Computed values

Ca3Rh2Ga4 (C2/m)
functional: r²SCAN
n(Rh 4d) per atom summed over filled states: 8.5
occupied Rh 4d band center relative to the Fermi level: -2.30 eV
n(Ga 4s) per atom summed over filled states: 1.3
occupied Ga 4s band center relative to the Fermi level: -6.48 eV
n(Ga 4p) per atom summed over filled states: 2.5
occupied Ga 4p band center relative to the Fermi level: -2.60 eV

Cs3CeBi2S6 (C2/m, #12)
functional: r2SCAN+rVV10
n(Cs 5p) per atom summed over filled states: 6.0
centroid of the occupied Cs 5p PDOS (E_VBM = 0): -9.74 eV
n(Ce 5d) per atom summed over filled states: 1.7
n(Ce 4f) per atom summed over filled states: 1.2
centroid of the occupied Ce 4f PDOS (E_VBM = 0): -0.29 eV
n(Bi 6s) per atom summed over filled states: 2.0

Pr2NiGa12 (P4/nbm, #125)
functional: r²SCAN
n(Pr 5d) per atom summed over filled states: 2.3
occupied Pr 5d band center relative to the Fermi level: -2.74 eV
n(Ni 3d) per atom summed over filled states: 8.9
occupied Ni 3d band center relative to the Fermi level: -2.35 eV
n(Ga 4s) per atom summed over filled states: 1.0
occupied Ga 4s band center relative to the Fermi level: -6.72 eV

KBC4O8 (Cmcm, #63)
functional: r²SCAN
n(O 2p) per atom summed over filled states: 4.7
centroid of the occupied O 2p PDOS (E_VBM = 0): -3.63 eV

BaGdCo2O5 (P4/mmm, #123)
functional: r2SCAN+U
n(Ba 5p) per atom summed over filled states: 5.9
occupied Ba 5p band center relative to the Fermi level: -11.33 eV
n(Gd 5d) per atom summed over filled states: 1.2
occupied Gd 5d band center relative to the Fermi level: -3.60 eV
n(Gd 4f) per atom summed over filled states: 7.1
occupied Gd 4f band center relative to the Fermi level: -3.10 eV

CaGa2 (P6_3/mmc, #194)
functional: r²SCAN
n(Ga 4s) per atom summed over filled states: 1.2
occupied Ga 4s band center relative to the Fermi level: -6.95 eV
n(Ga 4p) per atom summed over filled states: 2.5
occupied Ga 4p band center relative to the Fermi level: -2.95 eV

LaYAgZn (F-43m, #216)
functional: r²SCAN
n(La 5d) per atom summed over filled states: 2.7
occupied La 5d band center relative to the Fermi level: -1.79 eV
n(La 4f) per atom summed over filled states: 0.2
occupied La 4f band center relative to the Fermi level: -1.27 eV
n(Y 4d) per atom summed over filled states: 2.0
occupied Y 4d band center relative to the Fermi level: -1.69 eV

Sr5Au2Bi (I4/mcm, #140)
functional: r²SCAN
n(Au 5d) per atom summed over filled states: 9.8
occupied Au 5d band center relative to the Fermi level: -4.78 eV
n(Bi 6s) per atom summed over filled states: 1.9
occupied Bi 6s band center relative to the Fermi level: -10.85 eV
n(Bi 6p) per atom summed over filled states: 4.9
occupied Bi 6p band center relative to the Fermi level: -2.40 eV

C5N5S3Cl (P21/c)
functional: r2SCAN+rVV10
n(C 2p) per atom summed over filled states: 2.2
centroid of the occupied C 2p PDOS (E_VBM = 0): -5.83 eV
n(N 2p) per atom summed over filled states: 3.4
centroid of the occupied N 2p PDOS (E_VBM = 0): -4.17 eV
n(S 3p) per atom summed over filled states: 3.6
centroid of the occupied S 3p PDOS (E_VBM = 0): -3.98 eV

Ag2ZrSn (P4/mmm, #123)
functional: r²SCAN
n(Ag 4d) per atom summed over filled states: 9.8
occupied Ag 4d band center relative to the Fermi level: -4.80 eV
n(Zr 4d) per atom summed over filled states: 3.2
occupied Zr 4d band center relative to the Fermi level: -1.86 eV
n(Sn 5s) per atom summed over filled states: 1.4
occupied Sn 5s band center relative to the Fermi level: -7.57 eV

Zr5Ge2Si2 (Cmce, #64)
functional: r²SCAN
n(Zr 4d) per atom summed over filled states: 3.1
occupied Zr 4d band center relative to the Fermi level: -2.01 eV
n(Ge 4s) per atom summed over filled states: 1.4
occupied Ge 4s band center relative to the Fermi level: -8.65 eV
n(Ge 4p) per atom summed over filled states: 3.0
occupied Ge 4p band center relative to the Fermi level: -2.47 eV

RbZnPuTe3 (Cmcm)
functional: r2SCAN+rVV10
n(Rb 4p) per atom summed over filled states: 6.0
centroid of the occupied Rb 4p PDOS (E_VBM = 0): -11.59 eV
n(Zn 3d) per atom summed over filled states: 10
centroid of the occupied Zn 3d PDOS (E_VBM = 0): -7.36 eV
n(Pu 6d) per atom summed over filled states: 2.2
n(Pu 5f) per atom summed over filled states: 5.4

Na4Sc3US8 (R-3m, #166)
functional: r²SCAN
n(Sc 3d) per atom summed over filled states: 1.6
n(U 6d) per atom summed over filled states: 2.3
n(U 5f) per atom summed over filled states: 3.1
occupied U 5f band center relative to the Fermi level: -0.92 eV
n(S 3p) per atom summed over filled states: 4.9
occupied S 3p band center relative to the Fermi level: -4.04 eV

GaSb (R-3m)
functional: r2SCAN+rVV10
n(Ga 4s) per atom summed over filled states: 1.1
centroid of the occupied Ga 4s PDOS (E_VBM = 0): -6.90 eV
n(Ga 4p) per atom summed over filled states: 2.1
centroid of the occupied Ga 4p PDOS (E_VBM = 0): -3.59 eV
n(Sb 5s) per atom summed over filled states: 1.5
centroid of the occupied Sb 5s PDOS (E_VBM = 0): -9.77 eV

SnSiP (Cmcm)
functional: r2SCAN+rVV10
n(P 3p) per atom summed over filled states: 3.7
occupied P 3p band center relative to the Fermi level: -4.67 eV

BiBO3 (R3m)
functional: r²SCAN
n(Bi 6s) per atom summed over filled states: 1.8
centroid of the occupied Bi 6s PDOS (E_VBM = 0): -8.20 eV
n(Bi 6p) per atom summed over filled states: 1.3
centroid of the occupied Bi 6p PDOS (E_VBM = 0): -4.09 eV
n(B 2p) per atom summed over filled states: 1.0
centroid of the occupied B 2p PDOS (E_VBM = 0): -4.66 eV

Ca3MgGa (Cmcm)
functional: r²SCAN
n(Ga 4s) per atom summed over filled states: 1.7
occupied Ga 4s band center relative to the Fermi level: -5.66 eV
n(Ga 4p) per atom summed over filled states: 3.6
occupied Ga 4p band center relative to the Fermi level: -1.23 eV

Pb4ScSb3O13 (R3m)
functional: r²SCAN
n(Sb 5s) per atom summed over filled states: 0.7
centroid of the occupied Sb 5s PDOS (E_VBM = 0): -8.23 eV
n(Sb 5p) per atom summed over filled states: 1.1
centroid of the occupied Sb 5p PDOS (E_VBM = 0): -4.83 eV
n(O 2p) per atom summed over filled states: 5.0
centroid of the occupied O 2p PDOS (E_VBM = 0): -2.47 eV

LaCuAu11 (C2/m, #12)
functional: r²SCAN
n(La 5d) per atom summed over filled states: 2.0
occupied La 5d band center relative to the Fermi level: -3.56 eV
n(La 4f) per atom summed over filled states: 0.2
occupied La 4f band center relative to the Fermi level: -2.66 eV
n(Cu 3d) per atom summed over filled states: 9.8
occupied Cu 3d band center relative to the Fermi level: -2.54 eV

V5Zn2Ga2 (C2/m)
functional: r²SCAN
n(V 3d) per atom summed over filled states: 4.0
occupied V 3d band center relative to the Fermi level: -1.34 eV
n(Zn 3d) per atom summed over filled states: 9.9
occupied Zn 3d band center relative to the Fermi level: -7.47 eV
n(Ga 4s) per atom summed over filled states: 1.3
occupied Ga 4s band center relative to the Fermi level: -7.07 eV

Ca2IrAgC (P4/mmm, #123)
functional: r²SCAN
n(Ir 5d) per atom summed over filled states: 7.9
occupied Ir 5d band center relative to the Fermi level: -2.68 eV
n(Ag 4d) per atom summed over filled states: 9.9
occupied Ag 4d band center relative to the Fermi level: -4.73 eV
n(C 2p) per atom summed over filled states: 3.6
occupied C 2p band center relative to the Fermi level: -3.46 eV

Mn2PuO6 (Pnnm, #58)
functional: r2SCAN+U
n(Mn 3d) per atom summed over filled states: 4.9
centroid of the occupied Mn 3d PDOS (E_VBM = 0): -4.00 eV
n(Pu 6d) per atom summed over filled states: 1.5
centroid of the occupied Pu 6d PDOS (E_VBM = 0): -4.92 eV
n(Pu 5f) per atom summed over filled states: 4.8
centroid of the occupied Pu 5f PDOS (E_VBM = 0): -2.50 eV

NaIn(PO4)F (C2/c, #15)
functional: r²SCAN
n(In 5s) per atom summed over filled states: 0.5
centroid of the occupied In 5s PDOS (E_VBM = 0): -6.28 eV
n(In 5p) per atom summed over filled states: 0.7
centroid of the occupied In 5p PDOS (E_VBM = 0): -4.54 eV
n(P 3p) per atom summed over filled states: 1.0
centroid of the occupied P 3p PDOS (E_VBM = 0): -4.64 eV

Sc3Ir4In (R-3m, #166)
functional: r²SCAN
n(Sc 3d) per atom summed over filled states: 1.9
occupied Sc 3d band center relative to the Fermi level: -2.92 eV
n(Ir 5d) per atom summed over filled states: 8.1
occupied Ir 5d band center relative to the Fermi level: -2.94 eV
n(In 5s) per atom summed over filled states: 1.1
occupied In 5s band center relative to the Fermi level: -6.96 eV